With LDA, we obtain for BaPt₂B₂ (I4/mmm) a total magnetic moment per atom of 0.00 Bohr magnetons per atom.
With PBEsol+DMFT, we obtain for CrCl₃ (Pm-3m) a largest paramagnetic-state d-shell local moment at long times of 4.854 Bohr magnetons and a max. d-shell μ_inst of 4.870 Bohr magnetons.
With r²SCAN with HSE06 band edges, we obtain for the selenium vacancy (V(Se)) in CuBSe₂ (Pna2₁) (Wyckoff position 4a (0.11, 0.14, 0.61)) (remark: further charges may be stable) a transition level (0/2+) above E_v of 0.27 eV, a transition level (0/2+) below E_c of 2.34 eV, a transition level (2−/0) above E_v of 1.05 eV and a transition level (2−/0) below E_c of 1.56 eV.
With r²SCAN, we obtain for LuNi₂SiH (Cmcm) a reflectance at a wavelength of 450 nm of 41 %, a reflectance at a wavelength of 550 nm of 44 %, a reflectance at a wavelength of 633 nm of 46 % and a reflectance at a wavelength of 650 nm of 47 %.
With HSE06, we obtain for SrGa2O4 (P21/c) an electronic dielectric constant of 3.08, a n of 1.75, a birefringence magnitude of 0.037, an electronic zero-frequency reflectivity R(0) of 0.075 and an optical polarizability of 9.65 Å³ per formula unit.
Calculations on ordered NiGa₀.₇₅Al₀.₂₅ (P4/mmm) with r²SCAN yield a calculated energy band gap of 0.00 eV.
With r²SCAN with HSE06 band edges, we obtain for Sn on Mg's site in MgSnN2 (Pna21) (in equilibrium with the phases into which the crystal would decompose) (remark: further charges may be stable) a formation energy with the Fermi level at midgap of -0.01 eV.
With PBEsol, we obtain for Sc₃ZrCu₂ (P4/mmm) (ε_biax = +2.4% in the (001) plane, all other strains zero) a lowest optical-branch frequency at the BZ center (negative for an imaginary mode) of 88.97 cm-1.